Computed values

Compound	Method	Remark	Result
MoS2(0001) (P63/mmc)/PdF4(110) (Fdd2) interface, coincidence cell 2	r²SCAN+rVV10	-	ideal work of separation (W_sep) 0.472 J/m2; smallest cross-interface atomic separation 2.68 Å; interface dipole potential step ΔV -3.18 eV
KAs(001) (P212121)/BaTiO3(100) (P4mm) interface	r²SCAN+rVV10	-	ideal work of separation (W_sep) 0.765 J/m2; smallest cross-interface atomic separation 2.62 Å; interface dipole potential step ΔV -2.25 eV
AgAlTe2(101) (I-42d)/Bi2Te3(0001) (R-3m) interface	r²SCAN+rVV10	-	ideal work of separation (W_sep) 0.210 J/m2; smallest cross-interface atomic separation 2.95 Å; interface dipole potential step ΔV 0.202 eV
Fm-3m Ni(100) on Fm-3m MgS(100)	r²SCAN+rVV10	this method failed a lab check: work of separation	ideal work of separation (W_sep) 1.53 J/m2
Pnma CaH2(001) on Pm-3m CsBr(110)	r²SCAN+rVV10	-	ideal work of separation (W_sep) 0.698 J/m2; smallest cross-interface atomic separation 2.89 Å; interface dipole potential step ΔV 0.843 eV
Fm-3m Au(111) on I41/amd BaCu2O2(100)	r²SCAN+rVV10	this method failed a lab check: work of separation	ideal work of separation (W_sep) 1.19 J/m2
BeO(11−20)/Au(001) interface	r²SCAN+rVV10	this method failed a lab check: a work of adhesion's change between two substrates	separation work 0.55 J/m2; W_adh (upper limit 2 × metal surface energy) 0.55 J/m2; contact angle 127 deg
Ba2ZnSb2(110) (Ibam)/RbErO2(10-14) (R-3m) interface	r²SCAN+rVV10	-	ideal work of separation (W_sep) 0.51 J/m2; smallest cross-interface atomic separation 2.80 Å; interface dipole potential step ΔV 1.05 eV
P63/mmc AuSn(0001) on C2/c Bi2Ti4O11(100)	r²SCAN+rVV10	this method failed a lab check: work of separation	ideal work of separation (W_sep) 0.37 J/m2
AuSn(0001) (P63/mmc)/WB2(0001) (P63/mmc) interface	r²SCAN+rVV10	-	ideal work of separation (W_sep) 3.02 J/m2; smallest cross-interface atomic separation 2.77 Å; work function difference (film minus the substrate) -0.51 eV
Ta5N6(10-10) (P63/mcm)/CaWO4(001) (I41/a) interface	r²SCAN+rVV10	this method failed a lab check: work of separation	ideal work of separation (W_sep) 2.24 J/m2
YGa2(10-11) (P6/mmm)/Pd4S(100) (P-421c) interface	r²SCAN+rVV10	-	ideal work of separation (W_sep) 3.52 J/m2; smallest cross-interface atomic separation 2.38 Å; work function difference (film minus the substrate) -0.72 eV
YMg(100) (Pm-3m)/IrP3(100) (Im-3) interface	r²SCAN+rVV10	this method failed a lab check: work of separation	ideal work of separation (W_sep) 4.24 J/m2
P63mc Ru7B3(11-20) on F-43m BAs(110)	r²SCAN+rVV10	this method failed a lab check: work of separation	ideal work of separation (W_sep) 3.05 J/m2
ZnS(110) (F-43m)/GeSe(001) (Pnma) interface	r²SCAN+rVV10	-	ideal work of separation (W_sep) 0.39 J/m2; smallest cross-interface atomic separation 2.67 Å; interface dipole potential step ΔV 0.70 eV
NdMg2(100) (Fd-3m)/TiN(100) (Fm-3m) interface	r²SCAN+rVV10	-	ideal work of separation (W_sep) 1.71 J/m2; smallest cross-interface atomic separation 2.11 Å; work function difference (film minus the substrate) 0.818 eV
GaN(11−20)/Ru(0001) interface	r²SCAN+rVV10	this method failed its lab check	separation work 2.64 J/m2; W_adh (upper limit 2 × metal surface energy) 2.64 J/m2; contact angle 101 deg
La2SiO5(100)/Cu(001) interface	r²SCAN+rVV10	this method failed a lab check: a work of adhesion's change between two substrates	separation work 1.13 J/m2; W_adh (upper limit 2 × metal surface energy) 1.13 J/m2; contact angle 116 deg
CaCO3(10−14)/Ag(111) interface	r²SCAN+rVV10	this method failed a lab check: a work of adhesion's change between two substrates	separation work 0.50 J/m2; W_adh (upper limit 2 × metal surface energy) 0.50 J/m2; contact angle 127 deg
ZnTe(111)B (F-43m)/Se(10-10) (P3121) interface	r²SCAN+rVV10	-	ideal work of separation (W_sep) 0.328 J/m2; smallest cross-interface atomic separation 2.43 Å; interface dipole potential step ΔV 1.04 eV
ZnS(10-10) (P63mc) [4H polytype]/BaSe3(100) (P-421m) interface	r²SCAN+rVV10	-	ideal work of separation (W_sep) 0.45 J/m2; smallest cross-interface atomic separation 2.48 Å; interface dipole potential step ΔV 0.17 eV
HfS2(0001) (P-3m1)/GeSe(100) (Pnma) interface	r²SCAN+rVV10	-	ideal work of separation (W_sep) 0.31 J/m2; smallest cross-interface atomic separation 3.29 Å; interface dipole potential step ΔV 0.46 eV
Au(111) (Fm-3m)/ZrO2(110) (Pca21) interface, coincidence cell 2	r²SCAN+rVV10	this method failed a lab check: work of separation	ideal work of separation (W_sep) 1.06 J/m2
NdB6(111) (Pm-3m)/CsCuO(110) (Cmcm) interface	r²SCAN+rVV10	this method failed a lab check: work of separation	ideal work of separation (W_sep) 0.34 J/m2